Computed values

DFT-PBEsol gives TiTaRu2 (P4/mmm) a cell volume of 59.06 Å³ and a number of formula units Z of 1.
rev-vdW-DF2 predicts that As4NI (P3m1) has a cell volume of 256.5 Å³ and a number of formula units Z of 2.
r2SCAN-L predicts that bismuthinite (bismuth sulfide) (Pnma) has a cell volume of 520.8 Å³, a number of formula units Z of 4 and a volume per atom of 26.04 Å³.
DFT-r2SCAN gives PdIrGe4 (P4/mmm) a cell volume of 105.2 Å³ and a number of atoms in the cell of 6.
DFT-HSE06 gives LiSbS2 (R-3) a cell volume (hexagonal axes) of 1598 Å³ and a number of atoms in the cell of 72.
DFT-r2SCAN gives Co8P8Te5Se3 (P1) a cell volume of 386.8 Å³ and a number of atoms in the cell of 24.
DFT-PBE predicts that Nb2Hf4C3N3 (Pm) has a cell volume (Z = 1) of 141.0 Å³.
CHGNet 0.3.0 (machine-learned potential) gives SiGe (Pmma) a cell volume of 88.11 Å³ and a number of formula units Z of 2.
MACE-MPA-0+D3(BJ) (machine-learned potential) predicts that lead hafnate (Amm2) has a cell volume of 143.7 Å³ and a number of formula units Z of 2.
DFT-PBEsol predicts that NaSr2SiBr (P4mm) has a cell volume (Z = 1) of 211.4 Å³.
HISS gives Ag2MgGeO4 (I-4) a cell volume (Z = 2) of 218.9 Å³.
vdW-DF-cx predicts that Cs2NaLaCl6 (I4/mmm) has a cell volume (20 atoms) of 659.6 Å³.
r2SCAN+D4 predicts that GeI4Br (P-1) has a cell volume (12 atoms) of 508.6 Å³.
LAK predicts that MnB4 (P21/c) has a cell volume (Z = 4) of 147.0 Å³ and a volume per atom of 7.350 Å³.
SevenNet-0 (machine-learned potential) predicts that SnTiZrBa3O9 (Amm2) has a cell volume (Z = 2) of 432.3 Å³.
rVV10 gives GaScTe3 (Cmc2_1) a cell volume of 639.6 Å³, a number of formula units Z of 4 and a volume per atom of 31.98 Å³.
DFT-r2SCAN predicts that Pt4CaB (P6/mmm) has a cell volume of 194.5 Å³, a number of atoms in the cell of 12 and a volume per atom of 16.21 Å³.
DFT-HSE06 gives ZrTaFeAl3 (R3m) a cell volume (hexagonal axes, 18 atoms) of 290.1 Å³.
MS1 gives InLaCa2S4 (P2/m) a cell volume of 207.9 Å³ and a number of atoms in the cell of 8.
r2SCAN+rVV10 predicts that Tl4OF2 (R-3m) has a cell volume (hexagonal axes, Z = 3) of 479.2 Å³.
r2SCAN+rVV10 gives V3O10P (P-4) a cell volume of 160.0 Å³ and a number of formula units Z of 1.
DFT (LDA) predicts that PbSnCa6O2 (Fm-3m) has a cell volume of 844.1 Å³, a number of atoms in the cell of 40 and a volume per atom of 21.10 Å³.
MACE-MPA-0 (machine-learned potential) gives La2MgSiO6 (I4/m) a cell volume (Z = 2) of 225.8 Å³.
DFT-r2SCAN predicts that CaMg5 (P-62m) has a cell volume (Z = 1) of 153.7 Å³ and a volume per atom of 25.61 Å³.
vdW-DF2 gives Ag2SrSe2 (P-3m1) a cell volume (Z = 1) of 139.0 Å³.
HSE06+D3 gives W4Mo3Se24S14 (P3) a cell volume (Z = 1) of 1151 Å³.
r2SCAN+rVV10 predicts that Li3OI (P6_3/mmc) has a cell volume (Z = 2) of 176.0 Å³.
r2SCAN+U gives iron(III) fluoride (Cmcm) a cell volume of 217.0 Å³ and a number of atoms in the cell of 16.
DFT-PBE gives AlGa3PAs3 (Cm) a cell volume of 367.2 Å³, a number of atoms in the cell of 16 and a volume per atom of 22.95 Å³.
DFT-r2SCAN predicts that Ir3FeCe2 (R-3m) has a cell volume (hexagonal axes, Z = 3) of 321.5 Å³.
MACE-MPA-0 (machine-learned potential) gives MnAu (P4/nmm) (remark: not the ground state) a cell volume of 66.37 Å³ and a number of atoms in the cell of 4.
DFT-PBEsol predicts that CoMnP (Pnma) has a cell volume (Z = 4) of 130.0 Å³.